First-principles data

r2SCAN run on wurtzite-derived Mg₂SbN₃ finished: lowest zone-centre optic mode frequency (negative when imaginary) = 139.3 cm⁻¹, isotropic average of the lattice thermal conductivity tensor at 300 K = 42.44 W/m·K, direction-averaged lattice contribution to the thermal conductivity at 300 K with every element isotopically pure = 44.03 W/m·K
PBEsol run on trigonal Zr₂HfSSe₅ (space group P3m1) (remark: doubtful: the gap is so narrow that the bands may be inverted) finished: hole effective mass mh* harmonically averaged over directions = 0.241 m_0
PBEsol run on orthorhombic CoLa₂O₄, N-for-O substitution (6-fold site), 1/16 substitution finished: electronic density of states near the Fermi level (within about 0.4 eV) = 0.300 states/eV per atom, spin polarization ratio near the Fermi energy = -59.75 %, maximum atom-resolved spin moment = 1.761 Bohr magnetons
r2SCAN+rVV10 with HSE06 band edges run on R3̄m Ca₂PI(0001) deposited on P3̄m1 Ge₂Sb₂Te₅(0001) finished: valence band offset Ev(Ca₂PI) − Ev(Ge₂Sb₂Te₅) = -0.81 eV, conduction band offset Ec(Ca₂PI) − Ec(Ge₂Sb₂Te₅) = 1.18 eV
vdW-DF-cx run on orthorhombic Ir₅Hf₃ (space group Pbam) (remark: doubtful: it includes the strain energy of another functional's geometry) finished: heat of formation = -0.89 eV atom⁻¹
SevenNet-0 (machine-learned potential) run on trigonal MgSr₂Te₃ (space group P3̄m1), P3̄m1-ordered, unlike-pair fraction 33% finished: volume per atom = 34.0 Å3/atom
r2SCAN run on orthorhombic Ga₉Ru₂La₃ (space group Immm) finished: average Bader volume of La = 21.5 Å³, average Bader volume of Ru = 20.0 Å³, average Bader volume of Ga = 18.3 Å³
r2SCAN run on tetragonal WHf₄N₄ (space group I4/m) finished: rigidity modulus = 162 GPa, Young modulus = 404 GPa
r2SCAN run on hexagonal AlNb₂ZrB₈ (space group P6/mmm) finished: bulk modulus = 242 GPa
r2SCAN run on orthorhombic CrZn₂N₃ (space group Cmc2₁) finished: √⟨u²⟩ per Cartesian component for Zn at 0 K = 0.042 Å, √⟨u²⟩ per Cartesian component for Cr at 0 K = 0.036 Å, √⟨u²⟩ per Cartesian component for N at 0 K = 0.054 Å
r2SCAN and r2SCAN+rVV10 run on HgCdS2 (space group Pna21) finished: max. polar LO freq. = 298 cm⁻¹
r2SCAN+rVV10 run on zinc-blende cadmium selenide (space group F4̄3m), at 300 kelvin finished: frequency at 50% cumulative lattice thermal conductivity = 30 cm⁻¹, frequency at 90% cumulative lattice thermal conductivity = 61 cm⁻¹
spin-polarised G₀W₀@HSE06 (with r2SCAN+U's spin-orbit coupling added) run on monoclinic V₃SrO₈ (space group C2/m) finished: CBM spin splitting (G0W0+SOC, HSE06 starting point) = 0.41 eV, onset of unoccupied d states measured from EC (G0W0+SOC, HSE06 starting point) = 0.00 eV
r2SCAN+rVV10 and r2SCAN run on monoclinic AgLaSe₂ (space group P2₁/c) finished: electron Fröhlich coupling constant = 0.927, conduction-band polaron binding energy = 21 meV, electron effective mass including polaronic renormalisation = 0.39 m_0, Fröhlich α (holes) = 1.10, hole polaron binding energy = 25 meV, polaron effective mass mp* (holes) = 0.49 m_0
r2SCAN with HSE06 band edges run on BeNi on amorphous Al2O3 (remark: a learned potential made the glass; doubtful) finished: φBp = 4.398 eV
perturbation theory (r2SCAN) run on tetragonal Cd₂GeSiP₄ (space group I4̄), temperature: 900, bands: hse06, carriers: holes, doping: 19 finished: electronic contribution to the dielectric constant as entered in AMSET = 10.2